Computed values

Compound	Symmetry	Method	Cell volume (hexagonal axes) [Å³]	Number of atoms in the cell
Zn3GaAlO6	R3m	MACE-MPA-0 (machine-learned potential)	372.7	33